[HSE06+D3] AlGa3S4Cl4 in Cm: unit cell volume = 589.2 Å³, number of formula units Z = 2
[r²SCAN+rVV10] Pb2MgF6 in P-3: unit cell volume = 118.6 Å³, number of atoms in the cell = 9